First-principles data

Na3Ce2NpTe6 (C2/m) by r²SCAN+rVV10 shifted to the HSE06 gap → refractive index at 589 nm (perpendicular to the ab plane) 2.55, refractive index at 589 nm (along a) 2.82, refractive index at 589 nm (along b) 2.89
CaTi4O8 (P-1) by r²SCAN+U → energy above hull 76 meV/atom, density 3.45 g/cm³
Ti6IrTe2 (P-62m), 193Ir Mössbauer parameters by r2SCAN → isomer shift against Ir metal (Ir) 2.83 mm/s
TaCoSi (Pnma), electrons by r²SCAN+SOC (remark: The undoped crystal's own electrons and holes change the coefficient by 10 μV/K or more up to 10²¹ per cm³ at 300 K, up to 10²¹ at 600 K and up to 10²¹ at 900 K, and the second set's often at heavier doping and lower temperature too. Those values, of which some even have their sign reversed, hang on the overlap, and on giving electrons and holes the same relaxation time. HSE06 gives these bands no gap) → highest power factor over relaxation time (300 K) 1.1 ×10¹⁰ W/(m K² s), highest power factor over relaxation time (600 K) 2.3 ×10¹⁰ W/(m K² s), highest power factor over relaxation time (900 K) 2.8 ×10¹⁰ W/(m K² s)
La4NiPt (P21/m) by r2SCAN → log moment slope with log volume 5.76, hydrostatic bulk modulus 36.4 GPa
CsCoNpS3 (Cmcm) by r²SCAN+rVV10 → distance to the next valence band of its spin 0.21 eV
NiPdSi2 (P21/m), neutral Pd vacancy, Pd-rich by r2SCAN → formation energy 2.3 eV
UBi (R-3m) by r²SCAN+rVV10 (remark: metallic, and in good metals electrons carry most of the heat) → electronic thermal conductivity by Wiedemann Franz at 300 K (PBEsol) 22 W/(m K), bulk over shear modulus 1.92, longitudinal sound speed 2.95 km/s, transverse sound speed 1.63 km/s, mean sound speed 1.82 km/s, Debye temperature 169 K, minimum lattice thermal conductivity 0.34 W/(m K)